At the BEEF-vdW level, Bi3O4Br (space group P4/mmm) shows a unit-cell volume (8 atoms) of 152.9 Å³. According to MACE-MPA-0 (machine-learned potential), Ta2WCo9 (space group R-3m) has a unit cell volume (hexagonal axes, Z = 3) of 432.1 Å³. At the DFT-PBEsol level, Li3MgIr4Zn4 (space group Cm) shows a unit cell volume of 323.1 Å³, a number of formula units Z of 2 and a volume per atom of 13.46 Å³. According to DFT-r2SCAN, TaRhP (space group Pnma) has a volume of the conventional unit cell of 168.8 Å³, a number of formula units Z of 4 and a volume per atom of 14.06 Å³. At the PET-MAD-S 1.6 (machine-learned potential) level, Tl2ZnF4 (space group I4/mmm) shows a unit cell volume (14 atoms) of 233.9 Å³ and a volume per atom of 16.71 Å³. At the DFT-PBE level, Dy3CoGaS7 (space group P63) shows a volume of the unit cell of 484.6 Å³, a number of formula units Z of 2 and a volume per atom of 20.19 Å³. According to DFT-r2SCAN, TlYF6 (space group Amm2) has a unit cell volume of 190.9 Å³ and a number of atoms in the cell of 16. At the r2SCANh level, orthorhombic MnGeN2 shows a unit-cell volume (16 atoms) of 189.6 Å³. According to r2SCAN+SOC, TaTi5C3N3 (space group P4mm) has a unit-cell volume (Z = 1) of 120.1 Å³. According to MACE-MPA-0 (machine-learned potential), KZn4P3 (space group R-3m) has a unit cell volume (hexagonal axes, Z = 3) of 495.6 Å³. According to MS1, MgTiRhAl (space group F-43m) has a conventional cell volume (16 atoms) of 242.8 Å³. At the DFT-PBEsol level, beta-brass (CuZn) (space group Pm-3m) shows a cell volume (2 atoms) of 24.76 Å³. At the PET-OMat-S (machine-learned potential) level, Ni9AuSn2 (space group P4/mmm) shows a unit-cell volume of 153.4 Å³ and a number of atoms in the cell of 12. At the DFT-HSE06 level, Rb2BiIO6 (space group Fm-3m) shows a unit cell volume (Z = 4) of 602.5 Å³. According to DFT-r2SCAN, Sr3La5Mn4Ta4O24 (space group P1) has a unit-cell volume of 528.8 Å³ and a number of atoms in the cell of 40. According to MACE-MPA-0 (machine-learned potential), PtNiGeSi (space group Pmn21) has a conventional cell volume of 117.0 Å³ and a number of atoms in the cell of 8. According to DFT-r2SCAN, cubic antiperovskite Li3SeF has a conventional cell volume (5 atoms) of 62.15 Å³. At the DFT-PBEsol level, C15 TiCo2 (space group Fd-3m) shows a cell volume V of 281.4 Å³ and a number of atoms in the cell of 24. At the r2SCAN+rVV10 level, TiSn3O5 (space group C2/m) shows a conventional cell volume of 2222 Å³, a number of formula units Z of 16 and a volume per atom of 15.43 Å³. At the DFT-PBE level, ZrN (space group P63/mmc) shows a volume of the unit cell of 48.54 Å³ and a number of atoms in the cell of 4. According to BEEF-vdW, Ag2ZnSiSe2Te2 (space group Fmm2) has a conventional cell volume (32 atoms) of 915.4 Å³. According to DFT-r2SCAN, Nb3C3Sb (space group P4/mmm) has a unit cell volume (7 atoms) of 98.00 Å³. According to DFT-PBEsol, CsKOsO4 (space group I-4) has a conventional cell volume of 352.4 Å³ and a number of atoms in the cell of 14. According to r2SCANh, MnScCr2Te6 (space group P-31m) has a conventional cell volume (Z = 1) of 268.5 Å³ and a volume per atom of 26.85 Å³.